orthorhombic Fe2Co3PdNi2 [Cmmm] / PET-OMat-S (machine-learned potential) / volume of the unit cell (Z = 2): 186.5 Å³